* Ac2UAs2N2 (space group C2/m): r²SCAN energy above hull 12 meV/atom, cohesive energy 5.65 eV/atom, density 8.87 g/cm³, formation energy with spin-orbit coupling -1.688 eV/atom
* rhombohedral Na₂LiSbCl₆ (space group R3, rhombohedral): r²SCAN+rVV10 energy above hull 38 meV/atom, cohesive energy 3.14 eV/atom, density 2.68 g/cm³, formation energy with spin-orbit coupling -1.681 eV/atom
* Ti3SBr4Cl3 (space group P3): r²SCAN+U+rVV10 energy above hull 16 meV/atom, density 3.62 g/cm³
* trigonal CeCuSbH (space group P3m1, trigonal): r²SCAN energy above hull 0.0 meV/atom, cohesive energy 4.00 eV/atom, density 7.31 g/cm³, formation energy with spin-orbit coupling -0.806 eV/atom
* monoclinic SrNbF₇ (space group P2₁/m, monoclinic): r²SCAN energy above hull 0.0 meV/atom, cohesive energy 5.33 eV/atom, density 4.42 g/cm³
* cubic PbTe₂ (space group Pa3̄, cubic): r²SCAN+rVV10 energy above hull 69 meV/atom, cohesive energy 2.96 eV/atom, density 6.77 g/cm³, formation energy with spin-orbit coupling -0.205 eV/atom
* Li2PuGeSe4 (space group P2/m): r²SCAN energy above hull 91 meV/atom, cohesive energy 3.72 eV/atom, density 5.93 g/cm³, formation energy with spin-orbit coupling -1.175 eV/atom
* Rb2CuTaS4 (space group Fddd): r²SCAN+rVV10 energy above hull 0.0 meV/atom, cohesive energy 4.58 eV/atom, density 4.11 g/cm³, formation energy with spin-orbit coupling -1.269 eV/atom
* Cs6PoCl4 (space group Cmcm): r²SCAN+rVV10 energy above hull 56 meV/atom, cohesive energy 3.08 eV/atom, density 3.88 g/cm³, formation energy with spin-orbit coupling -1.940 eV/atom
* Cs2PdIrO6 (space group P-3m1): r²SCAN energy above hull 6 meV/atom, cohesive energy 4.00 eV/atom, density 5.92 g/cm³, formation energy with spin-orbit coupling -1.045 eV/atom
* rhombohedral zirconium diselenide (ZrSe₂) (space group R3̄m, rhombohedral): r²SCAN+rVV10 energy above hull 10 meV/atom, cohesive energy 5.35 eV/atom, density 5.23 g/cm³; vs observed: ZrSe2 (P-3m1): cohesive energy = 5.09 eV per atom (heats of formation); ZrSe2 (hexagonal, P-3m1): density = 5.48 g/cm³
* orthorhombic TlAuUS₃ (space group Cmcm, orthorhombic): r²SCAN+rVV10 energy above hull 19 meV/atom, cohesive energy 4.61 eV/atom, density 8.21 g/cm³, formation energy with spin-orbit coupling -1.014 eV/atom